## Mo12PtGe3 in Pmmm
DFT (r2SCAN) results
states at the Fermi level: 0.45 per eV per atom

## Nb10Ge6S in #162
DFT (r2SCAN) results
quadrupole coupling size (S): 0.343 MHz
highest NQR line (S): 0.172 MHz